Cu3(TeO3)2Cl2 in C2/m, No. 12 | r²SCAN+U+rVV10 | average Bader charge of Cu 1.24 e | average Bader charge of Te 2.31 e | average Bader charge of Cl -0.66 e | average Bader charge of O -1.17 e
CaMg5 in F-43m, No. 216 | DFT-r2SCAN | average Bader charge of Ca 1.26 e
MnSiF6 in R-3 | r²SCAN+U | average Bader charge of Mn 1.71 e | average Bader charge of Si 3.42 e | average Bader charge of F -0.86 e
Ba2Pt6GaGe in R-3m, No. 166 | DFT-r2SCAN | average Bader charge of Ba 1.38 e | average Bader charge of Pt -0.66 e | average Bader charge of Ga 0.68 e | average Bader charge of Ge 0.51 e
PdAu2Zn6 in Immm, No. 71 | DFT-r2SCAN | average Bader charge of Pd -0.62 e | average Bader charge of Au -0.83 e | average Bader charge of Zn 0.38 e
C15H18O5 in P21, No. 4 | r²SCAN+rVV10 | average Bader charge of C 0.27 e | average Bader charge of H 0.11 e | average Bader charge of O -1.19 e
CoIr in P2/m | DFT-r2SCAN | average Bader charge of Co 0.45 e | average Bader charge of Ir -0.45 e
InHf4N2S in P-6m2 | DFT-r2SCAN | average Bader charge of In -0.96 e | average Bader charge of Hf 1.63 e | average Bader charge of N -2.04 e | average Bader charge of S -1.50 e